First-principles data

r²SCAN predicts that Hf4InAlC2 [P-3m1, trigonal] has a bulk modulus of 141 GPa.
r²SCAN predicts that Y2Ru5B4 [Fmmm, orthorhombic] has a bulk modulus of 197 GPa.
r²SCAN predicts that Pt6AlGe [P4/mmm, tetragonal] has a bulk modulus of 238 GPa.
r2SCAN+rVV10 predicts that BiZnO2F [P21/m] has a bulk modulus of 53 GPa.
PET-OMat-S (machine-learned potential) gives Mg2HgZn3S6 [P3m1] a bulk modulus of 59 GPa.
r2SCAN+rVV10 gives BaAuAs [P-6m2, hexagonal] a bulk modulus of 61 GPa.
BLYP predicts that NdB6 [Pm-3m, cubic] has a bulk modulus of 166 GPa. Experiment gives NdB6 (Pm-3m) a bulk modulus of 205 GPa (200 K, from elastic constants).
r²SCAN predicts that Nb2CoB2 [P4/mbm, tetragonal] has a bulk modulus of 255 GPa.